First-principles data

Within r²SCAN, ErCoIn5 (space group #123) is found to have a formation energy from the elements of -0.29 eV/atom.

Within r²SCAN, Ba2AgIn4Ga3 (space group P-4m2) is found to have a formation energy from the elements of -0.46 eV/atom.